At the r²SCAN+U level, triclinic CaFe2CmO6 (P-1) shows an electrons per atom (filled shells, Fe 3d) of 5.6, a band centre from the valence band top (filled shells, Fe 3d) of -6.10 eV, an electrons per atom (filled shells, Cm 6d) of 1.2, a band centre from the valence band top (filled shells, Cm 6d) of -3.55 eV, an electrons per atom (filled shells, Cm 5f) of 7.1 and a band centre from the valence band top (filled shells, Cm 5f) of -1.11 eV.

At the DFT (r2SCAN) level, monoclinic BaBe2(BO3)2 (C2/c) shows an electrons per atom (filled shells, Ba 5p) of 5.9, a band centre from the valence band top (filled shells, Ba 5p) of -10.13 eV, an electrons per atom (filled shells, B 2p) of 1.1, a band centre from the valence band top (filled shells, B 2p) of -4.42 eV, an electrons per atom (filled shells, O 2p) of 5.0 and a band centre from the valence band top (filled shells, O 2p) of -2.79 eV.

According to r²SCAN+rVV10, monoclinic RbThTe2Cl (P2_1/m) has an electrons per atom (filled shells, Rb 4p) of 6.0, a band centre from the valence band top (filled shells, Rb 4p) of -10.43 eV, an electrons per atom (filled shells, Th 6d) of 2.3, an electrons per atom (filled shells, Th 5f) of 0.6, a band centre from the valence band top (filled shells, Th 5f) of -0.97 eV and an electrons per atom (filled shells, Te 5s) of 1.7.

At the DFT (r2SCAN) level, VNi12Al3 (P4/mmm) shows an electrons per atom (filled shells, V 3d) of 3.9, a band centre from the Fermi level (filled shells, V 3d) of -2.86 eV, an electrons per atom (filled shells, Ni 3d) of 8.9, a band centre from the Fermi level (filled shells, Ni 3d) of -2.11 eV, an electrons per atom (filled shells, Al 3p) of 2.4 and a band centre from the Fermi level (filled shells, Al 3p) of -4.35 eV.

According to DFT (r2SCAN), hexagonal Zr5Sn4 (P6_3/mcm) has an electrons per atom (filled shells, Zr 4d) of 3.2, a band centre from the Fermi level (filled shells, Zr 4d) of -1.68 eV, an electrons per atom (filled shells, Sn 5s) of 1.3, a band centre from the Fermi level (filled shells, Sn 5s) of -7.74 eV, an electrons per atom (filled shells, Sn 5p) of 2.9 and a band centre from the Fermi level (filled shells, Sn 5p) of -2.66 eV.

According to DFT (r2SCAN), TiIn (P4/mmm) has an electrons per atom (filled shells, Ti 3d) of 2.9, a band centre from the Fermi level (filled shells, Ti 3d) of -1.44 eV, an electrons per atom (filled shells, In 5s) of 1.1, a band centre from the Fermi level (filled shells, In 5s) of -6.38 eV, an electrons per atom (filled shells, In 5p) of 2.5 and a band centre from the Fermi level (filled shells, In 5p) of -3.22 eV.

At the DFT (r2SCAN) level, hexagonal Sr6MnN5 (P6_3/mcm) shows an electrons per atom (filled shells, Mn 3d) of 5.4, a band centre from the valence band top (filled shells, Mn 3d) of -2.43 eV, an electrons per atom (filled shells, N 2p) of 4.7 and a band centre from the valence band top (filled shells, N 2p) of -1.95 eV.

According to DFT (r2SCAN), Li3AgU3Se8 (R-3m) has an electrons per atom (filled shells, Ag 4d) of 9.8, a band centre from the valence band top (filled shells, Ag 4d) of -3.45 eV, an electrons per atom (filled shells, U 6d) of 2.4, an electrons per atom (filled shells, U 5f) of 2.9, a band centre from the valence band top (filled shells, U 5f) of -0.89 eV and an electrons per atom (filled shells, Se 4p) of 4.6.

According to r²SCAN+rVV10, C12H12CoN10O10S2 (P-1) has an electrons per atom (filled shells, N 2p) of 2.9, a band centre from the valence band top (filled shells, N 2p) of -6.21 eV, an electrons per atom (filled shells, H 1s) of 0.7, a band centre from the valence band top (filled shells, H 1s) of -7.74 eV, an electrons per atom (filled shells, S 3p) of 0.9 and a band centre from the valence band top (filled shells, S 3p) of -8.01 eV.

According to DFT (r2SCAN), hexagonal Ba2RhGa3 (P6_3/mmc) has an electrons per atom (filled shells, Ga 4p) of 2.4 and a band centre from the Fermi level (filled shells, Ga 4p) of -2.29 eV.

At the DFT (r2SCAN) level, cubic BaSnO3 (Pm-3m) shows an electrons per atom (filled shells, Ba 5p) of 5.9, a band centre from the valence band top (filled shells, Ba 5p) of -10.25 eV, an electrons per atom (filled shells, Sn 5s) of 0.6, a band centre from the valence band top (filled shells, Sn 5s) of -6.68 eV, an electrons per atom (filled shells, Sn 5p) of 0.9 and a band centre from the valence band top (filled shells, Sn 5p) of -3.88 eV.

At the r²SCAN+rVV10 level, monoclinic C10H15N5O4 (P2_1) shows an electrons per atom (filled shells, N 2p) of 3.6 and a band centre from the valence band top (filled shells, N 2p) of -4.61 eV.

According to DFT (r2SCAN), rhombohedral Li4CePu3S8 (R-3m) has an electrons per atom (filled shells, Ce 5d) of 1.8, an electrons per atom (filled shells, Ce 4f) of 1.2, a band centre from the valence band top (filled shells, Ce 4f) of -0.35 eV, an electrons per atom (filled shells, Pu 6d) of 2.0, an electrons per atom (filled shells, Pu 5f) of 5.3 and a band centre from the valence band top (filled shells, Pu 5f) of -1.09 eV.

According to DFT (r2SCAN), orthorhombic Ta2Nb3Al (Cmmm) has an electrons per atom (filled shells, Ta 5d) of 4.0, a band centre from the Fermi level (filled shells, Ta 5d) of -1.66 eV, an electrons per atom (filled shells, Nb 4d) of 4.3, a band centre from the Fermi level (filled shells, Nb 4d) of -1.83 eV, an electrons per atom (filled shells, Al 3p) of 2.3 and a band centre from the Fermi level (filled shells, Al 3p) of -2.57 eV.

According to DFT (r2SCAN), tetragonal CaY2Ru (P4/mmm) has an electrons per atom (filled shells, Y 4d) of 2.0, a band centre from the Fermi level (filled shells, Y 4d) of -1.65 eV, an electrons per atom (filled shells, Ru 4d) of 7.5 and a band centre from the Fermi level (filled shells, Ru 4d) of -1.96 eV.

According to DFT (r2SCAN), Ag3Ga11 (Cm) has an electrons per atom (filled shells, Ag 4d) of 9.7, a band centre from the Fermi level (filled shells, Ag 4d) of -5.42 eV, an electrons per atom (filled shells, Ga 4s) of 1.2, a band centre from the Fermi level (filled shells, Ga 4s) of -6.06 eV, an electrons per atom (filled shells, Ga 4p) of 2.0 and a band centre from the Fermi level (filled shells, Ga 4p) of -3.83 eV.

At the DFT (r2SCAN) level, Sr5Mg4In (P4/mmm) shows an electrons per atom (filled shells, In 5s) of 1.7, a band centre from the Fermi level (filled shells, In 5s) of -5.05 eV, an electrons per atom (filled shells, In 5p) of 3.0 and a band centre from the Fermi level (filled shells, In 5p) of -1.10 eV.

At the DFT (r2SCAN) level, orthorhombic Hf2ZrNiRh2Al3 (Amm2) shows an electrons per atom (filled shells, Hf 5d) of 2.9, a band centre from the Fermi level (filled shells, Hf 5d) of -2.67 eV, an electrons per atom (filled shells, Zr 4d) of 3.0, a band centre from the Fermi level (filled shells, Zr 4d) of -2.50 eV, an electrons per atom (filled shells, Ni 3d) of 8.9 and a band centre from the Fermi level (filled shells, Ni 3d) of -2.31 eV.

According to r²SCAN+rVV10, Hg3HfO2F6 (R-3m) has an electrons per atom (filled shells, Hg 5d) of 9.8, a band centre from the valence band top (filled shells, Hg 5d) of -4.90 eV, an electrons per atom (filled shells, Hf 5d) of 1.5, a band centre from the valence band top (filled shells, Hf 5d) of -5.25 eV, an electrons per atom (filled shells, O 2p) of 5.1 and a band centre from the valence band top (filled shells, O 2p) of -2.31 eV.

According to r²SCAN+rVV10, monoclinic BaBi3 (C2/m) has an electrons per atom (filled shells, Ba 5p) of 6.0, a band centre from the Fermi level (filled shells, Ba 5p) of -14.02 eV, an electrons per atom (filled shells, Bi 6s) of 1.8, a band centre from the Fermi level (filled shells, Bi 6s) of -10.80 eV, an electrons per atom (filled shells, Bi 6p) of 3.5 and a band centre from the Fermi level (filled shells, Bi 6p) of -2.38 eV.

According to DFT (r2SCAN), monoclinic La2Ni7Al3 (P2/m) has an electrons per atom (filled shells, La 5d) of 2.5, a band centre from the Fermi level (filled shells, La 5d) of -2.68 eV, an electrons per atom (filled shells, La 4f) of 0.2, a band centre from the Fermi level (filled shells, La 4f) of -1.87 eV, an electrons per atom (filled shells, Ni 3d) of 8.9 and a band centre from the Fermi level (filled shells, Ni 3d) of -1.84 eV.

According to DFT (r2SCAN), orthorhombic FeCo3 (Immm) has an electrons per atom (filled shells, Fe 3d) of 6.7, a band centre from the Fermi level (filled shells, Fe 3d) of -3.41 eV, an electrons per atom (filled shells, Co 3d) of 7.7 and a band centre from the Fermi level (filled shells, Co 3d) of -3.20 eV.

At the DFT (r2SCAN) level, tetragonal SrRuPdAs2 (I-4m2) shows an electrons per atom (filled shells, Ru 4d) of 7.4, a band centre from the Fermi level (filled shells, Ru 4d) of -2.79 eV, an electrons per atom (filled shells, Pd 4d) of 9.1, a band centre from the Fermi level (filled shells, Pd 4d) of -4.29 eV, an electrons per atom (filled shells, As 4s) of 1.7 and a band centre from the Fermi level (filled shells, As 4s) of -11.95 eV.

At the r²SCAN+rVV10 level, ZnTe shows an electrons per atom (filled shells, Zn 3d) of 10, a band centre from the valence band top (filled shells, Zn 3d) of -6.93 eV, an electrons per atom (filled shells, Te 5s) of 1.9, a band centre from the valence band top (filled shells, Te 5s) of -11.21 eV, an electrons per atom (filled shells, Te 5p) of 5.1 and a band centre from the valence band top (filled shells, Te 5p) of -2.49 eV.

At the DFT (r2SCAN) level, monoclinic PbGe(PO4)2 (C2/c) shows an electrons per atom (filled shells, Pb 6s) of 1.9, a band centre from the valence band top (filled shells, Pb 6s) of -4.79 eV, an electrons per atom (filled shells, Pb 6p) of 0.8, a band centre from the valence band top (filled shells, Pb 6p) of -3.27 eV, an electrons per atom (filled shells, Ge 4s) of 0.6 and a band centre from the valence band top (filled shells, Ge 4s) of -9.80 eV.

At the DFT (r2SCAN) level, orthorhombic LaPtCuIn5 (Imm2) shows an electrons per atom (filled shells, La 5d) of 2.0, a band centre from the Fermi level (filled shells, La 5d) of -2.35 eV, an electrons per atom (filled shells, La 4f) of 0.2, a band centre from the Fermi level (filled shells, La 4f) of -1.49 eV, an electrons per atom (filled shells, Pt 5d) of 9.0 and a band centre from the Fermi level (filled shells, Pt 5d) of -3.67 eV.

At the DFT (r2SCAN) level, tetragonal La4CuAl3 (P4/mmm) shows an electrons per atom (filled shells, La 5d) of 2.3, a band centre from the Fermi level (filled shells, La 5d) of -1.75 eV, an electrons per atom (filled shells, La 4f) of 0.2, a band centre from the Fermi level (filled shells, La 4f) of -1.06 eV, an electrons per atom (filled shells, Cu 3d) of 9.7 and a band centre from the Fermi level (filled shells, Cu 3d) of -2.87 eV.

At the DFT (r2SCAN) level, rhombohedral Sc4S (R-3m) shows an electrons per atom (filled shells, Sc 3d) of 1.9, a band centre from the Fermi level (filled shells, Sc 3d) of -1.31 eV, an electrons per atom (filled shells, S 3p) of 4.7 and a band centre from the Fermi level (filled shells, S 3p) of -5.40 eV.

At the DFT (r2SCAN) level, rhombohedral Sc4Cu2AgGa (R-3m) shows an electrons per atom (filled shells, Ga 4s) of 1.3, a band centre from the Fermi level (filled shells, Ga 4s) of -6.65 eV, an electrons per atom (filled shells, Ga 4p) of 2.9 and a band centre from the Fermi level (filled shells, Ga 4p) of -2.27 eV.

According to r²SCAN+U, monoclinic NaCuPd2F8 (C2/m) has an electrons per atom (filled shells, Cu 3d) of 9.1, a band centre from the valence band top (filled shells, Cu 3d) of -4.30 eV, an electrons per atom (filled shells, Pd 4d) of 8.1, a band centre from the valence band top (filled shells, Pd 4d) of -2.34 eV, an electrons per atom (filled shells, F 2p) of 5.6 and a band centre from the valence band top (filled shells, F 2p) of -4.42 eV.

According to DFT (r2SCAN), triclinic BaZnP2O7 (P-1) has an electrons per atom (filled shells, O 2p) of 5.1 and a band centre from the valence band top (filled shells, O 2p) of -2.75 eV.

At the DFT (r2SCAN) level, hexagonal Y4C2TeS (P-6m2) shows an electrons per atom (filled shells, Y 4d) of 1.8, an electrons per atom (filled shells, C 2p) of 3.4, a band centre from the Fermi level (filled shells, C 2p) of -1.57 eV, an electrons per atom (filled shells, Te 5s) of 1.6, a band centre from the Fermi level (filled shells, Te 5s) of -11.44 eV and an electrons per atom (filled shells, Te 5p) of 4.6.